| compound | symmetry | system | functional | result | measured |
|---|---|---|---|---|---|
| ZrVO4 | Pc | - | r2SCAN | minimum optical phonon frequency ω_min at the Γ point (imaginary modes negative) 137.8 cm^-1 | - |
| Sr2PtH4 | I4/mmm | (001) plane strained biaxially by +1% | PBEsol | minimum optical phonon frequency ω_min at the Γ point (imaginary modes negative) 83.34 cm^-1 | - |
| ordered Ta0.5Nb0.5Pt | C2/m | +2.4% biaxial strain parallel to (001), zero out-of-plane strain | PBEsol | minimum optical phonon frequency ω_min at the Γ point (imaginary modes negative) 63.26 cm^-1 | - |
| CaYIrRh3 | R3m | - | PBEsol | minimum optical phonon frequency ω_min at the Γ point (imaginary modes negative) 84.95 cm^-1 | - |
| cubic antiperovskite Ca3AuN | - | - | HSE06 | minimum optical phonon frequency ω_min at the Γ point (imaginary modes negative) 71.42 cm^-1 | - |
| LiLuSTe | P3m1 | - | HSE06 | minimum optical phonon frequency ω_min at the Γ point (imaginary modes negative) 87.55 cm^-1 | - |
| Ba3GeO5 | P-43m | - | PBEsol | minimum optical phonon frequency ω_min at the Γ point (imaginary modes negative) 52.29 cm^-1; ε∞ (isotropic average) 3.746; static refractive index n(0) averaged over directions 1.935; optical birefringence (extraordinary minus ordinary) 0.000 | Ba3GeO5 (tetragonal): refractive index = 1.9 (at 589 nm, least principal value) |
| Ba2N2H | C2/c | - | HSE06 | minimum optical phonon frequency ω_min at the Γ point (imaginary modes negative) 65.13 cm^-1 | - |
| C42H24N16Te2 | P-1 | - | rVV10 | minimum optical phonon frequency ω_min at the Γ point (imaginary modes negative) 16.23 cm^-1 | - |
| HgTe | F-43m | -4.5% biaxial strain parallel to (001), zero out-of-plane strain | LDA | minimum optical phonon frequency ω_min at the Γ point (imaginary modes negative) 139.5 cm^-1 | - |
| InGa2Te2 | R3m | - | r2SCAN | minimum optical phonon frequency ω_min at the Γ point (imaginary modes negative) 57.54 cm^-1 | - |
| ScHf2N | Cmmm | - | PET-MAD-S 1.6 (machine-learned potential) | minimum optical phonon frequency ω_min at the Γ point (imaginary modes negative) 108.4 cm^-1 | - |
| dehydroxylated pyrophyllite (Al2Si4O11) | P-1 | +2.25% biaxial strain parallel to (001), zero out-of-plane strain | rVV10 | minimum optical phonon frequency ω_min at the Γ point (imaginary modes negative) 89.36 cm^-1 | - |
| Ba4Zn | I4/mmm | - | HSE06 | minimum optical phonon frequency ω_min at the Γ point (imaginary modes negative) 23.91 cm^-1 | - |
| Al3N2P | I-4m2 | - | r2SCAN | minimum optical phonon frequency ω_min at the Γ point (imaginary modes negative) 189.5 cm^-1 | - |
| ordered Sc0.25In0.25Al0.5N | R-3m | 2.5 GPa | PBEsol | minimum optical phonon frequency ω_min at the Γ point (imaginary modes negative) 118.5 cm^-1; phonon thermal conductivity κph in the plane normal to c at 300 K 15.17 W m⁻¹ K⁻¹ | - |
| TiRhCu | C2/c | +4.5% biaxial strain parallel to (010), zero out-of-plane strain | r2SCAN | minimum optical phonon frequency ω_min at the Γ point (imaginary modes negative) 33.31 cm^-1 | - |
| Ta2VFeCo2 | C2/m | - | HSE06 | minimum optical phonon frequency ω_min at the Γ point (imaginary modes negative) 89.38 cm^-1 | - |
| SbS2 | C2/m | - | PBEsol+D3(BJ) | minimum optical phonon frequency ω_min at the Γ point (imaginary modes negative) 55.93 cm^-1 | - |
| RhCu3Al4 | P4/mmm | - | SOGGA | minimum optical phonon frequency ω_min at the Γ point (imaginary modes negative) 96.69 cm^-1 | - |
| layered hexagonal MgMoN2 | - | +2.4% biaxial strain parallel to (11-20), zero out-of-plane strain | r2SCAN | minimum optical phonon frequency ω_min at the Γ point (imaginary modes negative) 108.6 cm^-1 | - |
| TiMnRhGe | F-43m | (001) plane strained biaxially by -0.8% | HSE06 | minimum optical phonon frequency ω_min at the Γ point (imaginary modes negative) 222.7 cm^-1 | - |
| NbSiAs | P4/nmm | - | PET-MAD-S 1.6 (machine-learned potential) | minimum optical phonon frequency ω_min at the Γ point (imaginary modes negative) 116.2 cm^-1 | - |
| LuCo2Ge2 | I4/mmm | - | HSE06 | minimum optical phonon frequency ω_min at the Γ point (imaginary modes negative) 108.8 cm^-1 | - |